Computed values

SnPdAuAg in Pm
functional: PET-OMat-S (machine-learned potential)
unit cell volume (Z = 2): 147.0 Å³

K3Cl2Br in P-3m1
functional: DFT-HSE06
cell volume V: 201.6 Å³
number of formula units Z: 1

MnFeAuAl in F-43m
functional: DFT-PBEsol
unit cell volume: 215.2 Å³
number of atoms in the cell: 16

PtGeSeTe in P4/mmm
functional: PET-OMAD-S (machine-learned potential)
unit cell volume: 82.98 Å³
number of atoms in the cell: 4

BiSF in P63mc
functional: DFT-r2SCAN
conventional cell volume: 130.6 Å³
number of atoms in the cell: 6

WZrS3Se in P3m1
functional: GFN1-xTB (tight binding)
remark: doubtful: it relaxed to a cell whose proportions differ from the given one's by over 8%
volume of the conventional unit cell (Z = 1): 116.4 Å³

NbMo in Pm-3m
functional: DFT-PBEsol
volume of the conventional unit cell: 32.54 Å³
number of formula units Z: 1

IrGe in P4/nmm
functional: DFT-r2SCAN
volume of the unit cell: 60.58 Å³
number of atoms in the cell: 4

Ru3TiCN3 in P3m1
functional: MACE-MPA-0 (machine-learned potential)
cell volume (Z = 1): 84.98 Å³

HfCuKTeSe2 in Cmcm
functional: r2SCAN+rVV10
unit-cell volume (24 atoms): 622.1 Å³

Ni3Zr2As2Te in I-4m2
functional: DFT-r2SCAN
unit-cell volume (Z = 2): 298.7 Å³
volume per atom: 18.67 Å³

MnICl in Pmm2
functional: r2SCAN+U
volume of the unit cell: 103.3 Å³
number of atoms in the cell: 3